Computed values

* rhombohedral ordered CdTe0.8S0.2 [R3m, #160], negative charge carriers (e⁻): r2SCAN + spin-orbit coupling (remark: The undoped crystal's own electrons and holes change the coefficient by 10 μV/K or more up to 10¹⁸ per cm³ at 900 K, and the second set's often at heavier doping and lower temperature too. Those values hang on the gap, and on giving electrons and holes the same relaxation time. r2SCAN usually makes a gap too narrow. HSE06 gives these bands a gap of 0.84 eV) Seebeck coefficient S at T = 600 K and doping concentration 1e+18 cm⁻³ -313 μV K⁻¹, Seebeck coefficient S at T = 600 K and doping concentration 1e+19 cm⁻³ -145 μV K⁻¹, Seebeck coefficient S at T = 600 K and doping concentration 1e+20 cm⁻³ -47 μV K⁻¹
* trigonal potassium cobalt zinc hydride KCoZnH6 [P312, #149]: r²SCAN first-neighbor distance r(Co–H) 1.53 Å, first-neighbor distance r(Zn–H) 1.84 Å, first-neighbor distance r(K–H) 2.51 Å
* WFe4Al5 [P4/mmm]: r²SCAN Bader volume averaged over W sites 22.3 Å^3, Bader volume averaged over Fe sites 16.3 Å^3, Bader volume averaged over Al sites 9.0 Å^3
* rhombohedral Hg7Se3Te4 [R3m, #160]: PET-MAD-S 1.6 (machine-learned potential) atomic volume 33.0 Å³ per atom
* triclinic thallium yttrium tin chloride TlYSn2Cl8 [P-1, #2]: r2SCAN+rVV10 Tl 6s orbital occupancy per atom 2.0, occupied Tl 6s band centre relative to the VBM -3.25 eV, Tl 6p orbital occupancy per atom 0.7, Y 4d orbital occupancy per atom 1.6, Sn 5s orbital occupancy per atom 1.9, occupied Sn 5s band centre relative to the VBM -4.35 eV
* trigonal Sc10Ge6C [P-31m, #162]: r²SCAN PDOS(EF) of scandium 3d orbitals per eV per atom of Sc 0.74, PDOS(EF) of germanium 4s orbitals per eV per atom of Ge 0.007, PDOS(EF) of germanium 4p orbitals per eV per atom of Ge 0.10, PDOS(EF) of carbon 2p orbitals per eV per atom of C 0.11
* NaClO3 [P213]: r2SCAN, Reuss's bound at 300 K B0 25 GPa; vs observed: bulk modulus 25.6 GPa (single crystal, 298 K, from single-crystal elastic constants)
* tetragonal yttrium magnesium zirconium nitride YMgZr2N [P4/mmm, #123]: r²SCAN CIELAB lightness 74, CIELAB red-green coordinate a* -3, CIELAB yellow-blue coordinate b* 0.00, chroma C* 3
* tetragonal intermetallic Zr3Ni [P4/mmm, #123]: r²SCAN bare intraband plasma frequency ħω_p 4.06 eV, lowest unscreened intraband plasma energy over electric-field directions 3.86 eV, lowest plasmon energy 16.79 eV, Q_LSP (−ε′/ε″) at 633 nm 0.46, solar absorptance of an opaque sample 35 %, light transmittance τv of a 10 nm layer 23 %
* low-temperature GeS2 [Fdd2, #43]: HSE06+D3 calculated band-gap energy 3.56 eV; vs observed: GeS2 (phase not stated): band gap 3.4 eV
* ScRuB4 [Pbam]: r²SCAN calculated band-gap energy 0.00 eV
* V2AlC MAX phase [P63/mmc, #194], [1-100] axis strained uniaxially by +1.5%: PET-MAD-S 1.6 (machine-learned potential) lowest zone-centre optic mode frequency (negative when imaginary) 106.5 cm-1